DFT results

According to hybrid DFT (HSE06), Ni on the La site (Ni_{La}) in glassy La₂O₃ (site-averaged) (remark: this method failed its lab check; a learned potential made the glass; only 2 of 5 sites gave a value) has an effective correlation energy U (charge 0) of 0.73 eV.
At the hybrid DFT (HSE06) level, C on Si's site in amorphous SiO2 (mean over sites) (remark: this method failed its lab check; a learned potential made the glass; HSE06 spreads holes too much in silica) shows an effective correlation energy U (charge -1) of -0.76 eV.
At the hybrid DFT (HSE06) level, H at an interstitial site (Hᵢ) in glassy Zr₂Al₂O₇ (site-averaged) (remark: this method failed its lab check; a learned potential made the glass; only 1 of 6 sites gave a value) shows an effective correlation energy U (charge 0) of -3.17 eV.
According to hybrid DFT (HSE06), Ti at an interstitial site (Tiᵢ) in glassy HfO₂ (site-averaged) (remark: this method failed its lab check; a learned potential made the glass) has an effective correlation energy U (charge +3) of 1.09 eV, an effective correlation energy U (charge +2) of 0.57 eV and an effective correlation energy U (charge +1) of 0.25 eV.
At the hybrid DFT (HSE06) level, H on the O site (H_{O}) in glassy Ta₂O₅ (site-averaged) (remark: this method failed its lab check; a learned potential made the glass) shows an effective correlation energy U (charge 0) of 0.21 eV.
At the hybrid DFT (HSE06) level, Fe on the Al site (Fe_{Al}) in glassy AlN (site-averaged) (remark: this method failed its lab check in oxides; a learned potential made the glass) shows an effective correlation energy U (charge 0) of 1.67 eV and an effective correlation energy U (charge -1) of 1.62 eV.
According to hybrid DFT (HSE06), Cr on the Ti site (Cr_{Ti}) in glassy TiO₂ (site-averaged) (remark: this method failed its lab check; a learned potential made the glass) has an effective correlation energy U (charge +1) of 0.45 eV and an effective correlation energy U (charge 0) of 0.30 eV.